With r2SCAN + spin-orbit coupling, we obtain for BaAgF₆ (P1̄) a magnetic anisotropy constant K of 0.24 MJ/m³ and a magnetocrystalline anisotropy (MCA) of 0.18 meV per magnetic atom.

With r2SCAN + spin-orbit coupling, we obtain for MnRh6Pt (P4/mmm) a magnetic anisotropy constant K of -0.98 MJ/m³ and a magnetocrystalline anisotropy (MCA) of -0.68 meV per magnetic atom.

Calculations on MgVZn₆ (P4/mmm) with r2SCAN + spin-orbit coupling yield a magnetic anisotropy constant K of 0.038 MJ/m³ and a magnetocrystalline anisotropy (MCA) of 0.028 meV per magnetic atom.

With r2SCAN + spin-orbit coupling, we obtain for BaMnO₂Br (Cmcm) a magnetic anisotropy constant K of 0.84 MJ/m³ and a magnetocrystalline anisotropy (MCA) of 0.58 meV per magnetic atom.

With r2SCAN + spin-orbit coupling, we obtain for RbMnRhCl6 (P312) a magnetic anisotropy constant K of 0.014 MJ/m³, a magnetocrystalline anisotropy (MCA) of 0.022 meV per magnetic atom and a spin part of the magnetisation of 0.23 T.

Calculations on CrRhPt (C2/m) with r2SCAN + spin-orbit coupling yield a magnetic anisotropy constant K of 2.41 MJ/m³ and a magnetocrystalline anisotropy (MCA) of 0.63 meV per magnetic atom.

Calculations on V₄Mn₅Si (P4/mmm) with r2SCAN + spin-orbit coupling yield a magnetic anisotropy constant K of -0.42 MJ/m³, a magnetocrystalline anisotropy (MCA) of -0.039 meV per magnetic atom and a spin part of the magnetisation of 0.37 T.

Calculations on AuCrS₂ (R3m) with r2SCAN + spin-orbit coupling yield a magnetic anisotropy constant K of -0.71 MJ/m³ and a magnetocrystalline anisotropy (MCA) of -0.32 meV per magnetic atom.

Calculations on Zr₂Fe₂Ir₂GaAl (P4̄m2) with r2SCAN + spin-orbit coupling yield a magnetic anisotropy constant K of -3.42 MJ/m³ and a magnetocrystalline anisotropy (MCA) of -1.3 meV per magnetic atom.

With r2SCAN + spin-orbit coupling, we obtain for HfZr₂Co₂ (P4/mbm) a magnetic anisotropy constant K of 2.16 MJ/m³ and a magnetocrystalline anisotropy (MCA) of 0.59 meV per magnetic atom.

Calculations on Hf₂MoCo (Fm3̄m) with r2SCAN + spin-orbit coupling yield a magnetic anisotropy constant K of 2.30 MJ/m³.

With r2SCAN + spin-orbit coupling, we obtain for Ni₂Pd₃Pt₃ (Pmmm) a magnetic anisotropy constant K of 1.44 MJ/m³, a magnetocrystalline anisotropy (MCA) of 0.51 meV per magnetic atom, an anisotropy field Ba of 9.3 T, a magnetic hardness parameter √(K/(μ₀M_s²)) of 3.48, a theoretical maximum energy product of 30 kJ/m³ and a spin part of the magnetisation of 0.39 T.

With r2SCAN + spin-orbit coupling, we obtain for MnIrAl2 (I4/mmm) a magnetic anisotropy constant K of -12.0 MJ/m³ and a magnetocrystalline anisotropy (MCA) of -4.1 meV per magnetic atom.

With r2SCAN + spin-orbit coupling, we obtain for YVFe10Co (Imm2) a magnetic anisotropy constant K of 0.52 MJ/m³, a magnetocrystalline anisotropy (MCA) of 0.046 meV per magnetic atom, an anisotropy field Ba of 0.79 T, a magnetic hardness parameter √(K/(μ₀M_s²)) of 0.49, a theoretical maximum energy product of 537 kJ/m³ and a spin part of the magnetisation of 1.64 T.

Calculations on VCoRhZn (F4̄3m) with r2SCAN + spin-orbit coupling yield a magnetic anisotropy constant K of -0.30 MJ/m³ and a magnetocrystalline anisotropy (MCA) of -0.095 meV per magnetic atom.

With r2SCAN + spin-orbit coupling, we obtain for MgMnGe (Pnma) a magnetic anisotropy constant K of 0.13 MJ/m³ and a magnetocrystalline anisotropy (MCA) of 0.043 meV per magnetic atom.